DFT results

compound & symmetry & functional & result \\
\hline
TiNiB4 & P6/mmm & DFT (r2SCAN) & mean Ti Bader volume 8.0 Å3; mean Ni Bader volume 8.8 Å3; mean B Bader volume 7.7 Å3 \\
monoclinic Pt2RaS4 & P21/m & DFT (r2SCAN) & mean Ra Bader volume 30.4 Å3; mean Pt Bader volume 21.8 Å3; mean S Bader volume 22.3 Å3 \\
tetragonal Ga8Sc2Zn & P4/mmm & DFT (r2SCAN) & mean Sc Bader volume 11.4 Å3; mean Zn Bader volume 14.5 Å3; mean Ga Bader volume 19.2 Å3 \\
hexagonal C2SSbTi4 & P-6m2 & DFT (r2SCAN) & mean Ti Bader volume 9.2 Å3; mean C Bader volume 13.9 Å3; mean Sb Bader volume 25.9 Å3; mean S Bader volume 19.2 Å3 \\
rhombohedral Al9CaMg2 & R-3m & DFT (r2SCAN) & mean Ca Bader volume 14.4 Å3; mean Mg Bader volume 7.4 Å3; mean Al Bader volume 22.1 Å3 \\
Na3UF7 & Cm & r²SCAN+U & mean Na Bader volume 8.6 Å3; mean U Bader volume 16.9 Å3; mean F Bader volume 16.8 Å3 \\
tetragonal Au2CaLa2 & P4/mbm & DFT (r2SCAN) & mean Ca Bader volume 19.8 Å3; mean La Bader volume 25.9 Å3; mean Au Bader volume 36.0 Å3 \\
HgInSeCl & P3m1 & r²SCAN+rVV10 & mean Hg Bader volume 40.0 Å3; mean In Bader volume 19.9 Å3; mean Se Bader volume 32.2 Å3; mean Cl Bader volume 34.2 Å3 \\
orthorhombic BGaO4Pb & Pnma & DFT (r2SCAN) & mean Pb Bader volume 23.8 Å3; mean Ga Bader volume 7.0 Å3; mean B Bader volume 1.7 Å3; mean O Bader volume 13.4 Å3 \\
orthorhombic As3Ca6Sb & Cmc21 & r²SCAN+rVV10 & mean Ca Bader volume 16.2 Å3; mean Sb Bader volume 60.6 Å3; mean As Bader volume 48.8 Å3 \\
monoclinic Br4Cl2K2V & C2/m & r²SCAN+U+rVV10 & mean K Bader volume 21.5 Å3; mean V Bader volume 8.9 Å3; mean Br Bader volume 35.3 Å3; mean Cl Bader volume 28.9 Å3 \\
monoclinic CeS4Tl2U & P2/m & r²SCAN+rVV10 & mean Tl Bader volume 30.8 Å3; mean Ce Bader volume 20.5 Å3; mean U Bader volume 21.3 Å3; mean S Bader volume 29.4 Å3 \\
monoclinic S4ScTi2 & C2/m & DFT (r2SCAN) & mean Sc Bader volume 10.2 Å3; mean Ti Bader volume 9.7 Å3; mean S Bader volume 24.8 Å3 \\
RbIn4Br5 & I4/m & r²SCAN+rVV10 & mean Rb Bader volume 28.4 Å3; mean In Bader volume 32.1 Å3; mean Br Bader volume 40.9 Å3 \\
Li2FeScO4 & Imma & r²SCAN+U & mean Li Bader volume 3.1 Å3; mean Fe Bader volume 7.6 Å3; mean Sc Bader volume 8.0 Å3; mean O Bader volume 13.9 Å3 \\
Hf2FeCo3 & R-3m & DFT (r2SCAN) & mean Hf Bader volume 13.8 Å3; mean Fe Bader volume 13.3 Å3; mean Co Bader volume 14.1 Å3 \\